Calculated properties

[r2SCAN meta-GGA] V4Ru5Ge in P4/mmm, No. 123: E_above_hull = 59 meV per atom, cohesion energy = 5.71 eV/atom, DOS at the Fermi level = 0.87 per eV per atom, bare electronic specific heat coefficient γ = 20.5 mJ/(mol K²), density = 9.65 g/cm³
[PBEsol+DMFT] CrPt in Pmma, No. 51, with the lattice vectors of VPt: linear specific heat coefficient γ = 16.710 mJ/(mol K²)